Mg2MnAsO6 (space group P1, triclinic), temperature: 300 K / r²SCAN+U / a-axis lattice thermal conductivity of a single 100 nm grain 8.7 W/(m·K) / lattice contribution to the thermal conductivity along b within one grain of size 100 nm 7.9 W/(m·K) / phonon thermal conductivity in the c direction inside one 100 nm grain 8.8 W/(m·K)
Ba3SrMg4F16 (space group Cm, monoclinic), temperature: 300 K / r²SCAN / a-axis lattice thermal conductivity of a single 100 nm grain 0.97 W/(m·K) / lattice contribution to the thermal conductivity along b within one grain of size 100 nm 1.4 W/(m·K) / phonon thermal conductivity in the c direction inside one 100 nm grain 1.2 W/(m·K)
BaSrMgS3 (space group Pnma, orthorhombic), temperature: 300 K / r²SCAN+rVV10 / a-axis lattice thermal conductivity of a single 100 nm grain 1.4 W/(m·K) / lattice contribution to the thermal conductivity along b within one grain of size 100 nm 2.4 W/(m·K) / phonon thermal conductivity in the c direction inside one 100 nm grain 1.1 W/(m·K)
Cs2IrOCl5 (space group Cmcm), at 300 K / r²SCAN+rVV10 / a-axis lattice thermal conductivity of a single 100 nm grain 0.48 W/(m·K) / lattice contribution to the thermal conductivity along b within one grain of size 100 nm 0.31 W/(m·K) / phonon thermal conductivity in the c direction inside one 100 nm grain 0.35 W/(m·K)
BiCdO2Cl (space group P21/m, monoclinic), temperature: 300 K / r²SCAN+rVV10 / a-axis lattice thermal conductivity of a single 100 nm grain 0.82 W/(m·K) / lattice contribution to the thermal conductivity along b within one grain of size 100 nm 3.2 W/(m·K) / phonon thermal conductivity in the c direction inside one 100 nm grain 1.8 W/(m·K)
jeremejevite (Al6(BO3)5F3), temperature: 600 K / r²SCAN / a-axis lattice thermal conductivity of a single 100 nm grain 4.4 W/(m·K) / lattice contribution to the thermal conductivity along b within one grain of size 100 nm 4.4 W/(m·K) / phonon thermal conductivity in the c direction inside one 100 nm grain 8.5 W/(m·K)
Mg30MnFeO32 (space group Pmmm, orthorhombic), temperature: 600 K / r²SCAN+U / a-axis lattice thermal conductivity of a single 100 nm grain 8.5 W/(m·K) / lattice contribution to the thermal conductivity along b within one grain of size 100 nm 8.2 W/(m·K) / phonon thermal conductivity in the c direction inside one 100 nm grain 8.1 W/(m·K)
Ga2AlCrS6 (space group C2/c, monoclinic), temperature: 600 K / r²SCAN / a-axis lattice thermal conductivity of a single 100 nm grain 1.6 W/(m·K) / lattice contribution to the thermal conductivity along b within one grain of size 100 nm 1.8 W/(m·K) / phonon thermal conductivity in the c direction inside one 100 nm grain 2.4 W/(m·K)
NiSeO4 (space group Cmcm), at 300 K / r²SCAN+U / a-axis lattice thermal conductivity of a single 100 nm grain 8.8 W/(m·K) / lattice contribution to the thermal conductivity along b within one grain of size 100 nm 6.0 W/(m·K) / phonon thermal conductivity in the c direction inside one 100 nm grain 6.4 W/(m·K)
WTeO6 (space group R-3, rhombohedral), temperature: 300 K / r²SCAN / a-axis lattice thermal conductivity of a single 100 nm grain 16 W/(m·K) / lattice contribution to the thermal conductivity along b within one grain of size 100 nm 16 W/(m·K) / phonon thermal conductivity in the c direction inside one 100 nm grain 20 W/(m·K)
CaPt3O6 (space group Cmmm, orthorhombic), temperature: 600 K / r²SCAN / a-axis lattice thermal conductivity of a single 100 nm grain 10 W/(m·K) / lattice contribution to the thermal conductivity along b within one grain of size 100 nm 8.3 W/(m·K) / phonon thermal conductivity in the c direction inside one 100 nm grain 14 W/(m·K)
La4CuO7 (space group C2/m, monoclinic), temperature: 600 K / r²SCAN / a-axis lattice thermal conductivity of a single 100 nm grain 2.0 W/(m·K) / lattice contribution to the thermal conductivity along b within one grain of size 100 nm 2.0 W/(m·K) / phonon thermal conductivity in the c direction inside one 100 nm grain 1.7 W/(m·K)